Calculated properties

1. orthorhombic ZnCoSeS (I2₁2₁2₁): r2SCAN meta-GGA calculated density 4.80 g cm⁻³, decomposition energy (negative if stable) 37 meV per atom, cohesive energy of the solid 3.56 eV/atom
2. Ca2Si2I (P63/mmc): r2SCAN+rVV10 calculated density 3.50 g cm⁻³, decomposition energy (negative if stable) 83 meV per atom, cohesive energy of the solid 3.96 eV/atom, electronic DOS g(EF) 0.35 per eV per atom
3. trigonal NaCaFeF₆ (P312): r2SCAN+U calculated density 3.28 g cm⁻³, decomposition energy (negative if stable) 52 meV per atom
4. orthorhombic NaCa₃SnSb (Pmn2₁): r2SCAN meta-GGA calculated density 3.46 g cm⁻³, decomposition energy (negative if stable) 13 meV per atom, cohesive energy of the solid 3.04 eV/atom